Calculations on tetragonal ordered MgSe$_{0.5}$Te$_{0.5}$ (space group I-42d, tetragonal) (+2.4% (001) biaxial strain, out-of-plane dimension fixed) with r²SCAN yield a calculated minimum vertical band gap of 2.762 eV. Calculations on monoclinic Ag2 Se6 U1 V2 (space group C2/m, monoclinic) with HSE yield a calculated electronic band gap of 0.8 eV. Calculations on triclinic C$_7$H$_{24}$NNaO$_5$S$_2$ (space group P-1, triclinic) with r2SCAN+rVV10 shifted to the HSE06 gap yield a long-wavelength refractive index of 1.64, a high-frequency dielectric constant of 2.70, a n(589 nm) of 1.67, an optical birefringence (λ → ∞) of 0.126, a birefringence value (Δn) at λ = 589 nm of 0.150 and an Abbe value of 28. With PET-OMAD-S+D3(BJ) (machine-learned potential), we obtain for orthorhombic Al3 As2 B4 P5 (space group Imm2, orthorhombic) (+1.5% (010) biaxial strain) a cell volume per atom of 16 Å³ per atom. With HSE, we obtain for CaSiO3 (space group Cmcm) a heat of formation of -2.8 eV per atom. As measured, CaSiO3 (pseudo-wollastonite) has a formation enthalpy of -376.6 kcal/mol (298 K). Calculations on triclinic Ag4 I1 S2 Sn2 Te5 Zn2 (space group P1, triclinic) (distant pair) with GGA-PBEsol (remark: doubtful) yield a defect pairing energy (negative when pairing is favourable) of 0.036 eV. Calculations on tetragonal Ba1 Co1 Nd2 S5 (space group I4/mcm, tetragonal) with r²SCAN yield a net non-4f magnetic moment of 0.00 μB per formula unit. Calculations on cubic Bi1 Ir1 Zr1 (space group F-43m, cubic) with r2SCAN+rVV10 yield a crystal density of 12.35 g/cm^3, a decomposition energy (negative if stable) of -143 meV per atom and a cohesive energy E$_c$ of 6.15 eV per atom. Calculations on orthorhombic Ni$_2$B (dinickel boride) (space group Pnma, orthorhombic) with r²SCAN yield a σ$_{abs}$/V for a small spherical nanoparticle in water at λ = 400–700 nm of 15 μm²/μm³ and a σ$_{abs}$/V for a small spherical nanoparticle in water at λ = 700–1350 nm of 5.5 μm²/μm³. Calculations on InGaS2Se (space group Cmc21) (-1.5% uniaxial strain along [010]) with r2SCAN+rVV10 yield an elastic strain energy of 0.607 meV per atom and a uniaxial tensile stress (negative in compression) of -0.575 GPa. Calculations on tetragonal In3 N7 Sc4 (space group I4/mmm, tetragonal) with mBEEF yield a cell volume per atom of 12 Å³ per atom. With PET-MAD-S 1.6+D3(BJ) (machine-learned potential), we obtain for tetragonal Ba2 F6 Mg1 (space group I4/mmm, tetragonal) a bulk modulus B of 70 GPa.